DFT results

## orthorhombic AuAgHf₂ (space group #51)
r²SCAN results
ΔH_f: -0.35 eV atom⁻¹

## AgZnPS4 (space group Pna21)
r²SCAN results
normalized first moment of the occupied S 3p projected density of states about the VBM: -2.88 eV

## trigonal VInYCl₆ (space group #163)
HSE results
calculated bandgap: 3.86 eV

## triclinic In₂MnZnBr₆ (space group #1)
r²SCAN+U+rVV10 results
maximum spin moment within an atomic sphere: 4.37 μ_B

## K2LuInO4 (space group P2/m)
SevenNet-0 (machine-learned potential) results
lowest Γ-point phonon frequency excluding acoustic modes (imaginary reported as negative): 94.95 cm-1

## orthorhombic ScNbO₄ (scandium orthoniobate) (space group #30), substitutional Ti on the Nb site (TiNb)
r²SCAN with HSE06 band edges results
number of unpaired electrons in the +2 charge state: 1
number of unpaired electrons in the +1 charge state: 0.00
number of unpaired electrons in the 0 charge state: 1
number of unpaired electrons in the -1 charge state: 0.00

## tetragonal Sc₅BSe₄(110) slab (space group #87), Se termination above Sc
r²SCAN results
E_surf: 0.74 J m-2

## Heusler SnPd₂Tm
r²SCAN results
electrical resistivity at 300 K: 52.0 μΩ·cm